Simulation summary

[AMSET without the carriers' screening of phonons (r2SCAN's bands fitted to HSE06's, with spin-orbit coupling)] trigonal NaLiCo2S4 (space group P-3m1, trigonal), temperature: 300, bands: hse06, carriers: holes, doping: 19: ratio of POP to total scattering rate for holes in the pristine crystal at T = 300 K = 80 %, hole POP scattering rate at 300 K (undoped crystal) = 20.2 per ps, Seebeck coefficient calculated with AMSET at 300 K and a hole concentration of 10¹⁹ cm⁻³ = 350 μV/K
[AMSET (r2SCAN's bands fitted to HSE06's, with spin-orbit coupling)] orthorhombic Na2ZnS2 (space group Ibam, orthorhombic), temperature: 300, bands: hse06, carriers: holes, doping: 19: ratio of POP to total scattering rate for holes in the pristine crystal at T = 300 K = 96 %, hole POP scattering rate at 300 K (undoped crystal) = 294.4 per ps, Seebeck coefficient calculated with AMSET at 300 K and a hole concentration of 10¹⁹ cm⁻³ = 409 μV/K